DFT results

1. orthorhombic Y6Cu5Al (Cmmm, No. 65): r²SCAN spectral extent of optical hyperbolicity 0.00 eV, average imaginary part of the interband relative permittivity (800–2500 nm) 34
2. rhombohedral BaSn4Sb2 (R-3m, No. 166): r2SCAN+rVV10 spectral extent of optical hyperbolicity 0.00 eV, average imaginary part of the interband relative permittivity (800–2500 nm) 35
3. tetragonal Sc2ZrAg (P4/mmm, No. 123): r²SCAN spectral extent of optical hyperbolicity 0.00 eV, average imaginary part of the interband relative permittivity (800–2500 nm) 34
4. orthorhombic SrSn4 (Cmcm, No. 63): r²SCAN spectral extent of optical hyperbolicity 0.00 eV, average imaginary part of the interband relative permittivity (800–2500 nm) 62
5. 3R-Ta2CS2: r2SCAN+rVV10 spectral extent of optical hyperbolicity 1.15 eV, average imaginary part of the interband relative permittivity (800–2500 nm) 15
6. tetragonal Rb2TlAg2Br7 (I4/mmm, No. 139): r2SCAN+rVV10 spectral extent of optical hyperbolicity 0.47 eV, average imaginary part of the interband relative permittivity (800–2500 nm) 5.6
7. SrAuGa (Imm2): r²SCAN spectral extent of optical hyperbolicity 0.00 eV, average imaginary part of the interband relative permittivity (800–2500 nm) 24
8. tetragonal MgRhAuIn (P4mm, No. 99): r²SCAN spectral extent of optical hyperbolicity 0.00 eV, average imaginary part of the interband relative permittivity (800–2500 nm) 39
9. PdPt12Sn3 (P4/mmm): r²SCAN spectral extent of optical hyperbolicity 0.00 eV, average imaginary part of the interband relative permittivity (800–2500 nm) 46
10. orthorhombic Ba6PdAg5 (Cmmm, No. 65): r²SCAN spectral extent of optical hyperbolicity 0.00 eV, average imaginary part of the interband relative permittivity (800–2500 nm) 2.5
11. Mg3Ag3Ga2 (P-62m): r²SCAN spectral extent of optical hyperbolicity 0.00 eV, average imaginary part of the interband relative permittivity (800–2500 nm) 39
12. monoclinic Sr2UNpN6 (C2/m, No. 12): r²SCAN spectral extent of optical hyperbolicity 0.16 eV, average imaginary part of the interband relative permittivity (800–2500 nm) 2.1
13. Sc3AgZn8 (P3m1): r²SCAN spectral extent of optical hyperbolicity 0.00 eV, average imaginary part of the interband relative permittivity (800–2500 nm) 46
14. orthorhombic Sc5RuGa2 (Pbam, No. 55): r²SCAN spectral extent of optical hyperbolicity 0.00 eV, average imaginary part of the interband relative permittivity (800–2500 nm) 39
15. LaCu4Ga (Cmmm): r²SCAN spectral extent of optical hyperbolicity 0.00 eV, average imaginary part of the interband relative permittivity (800–2500 nm) 46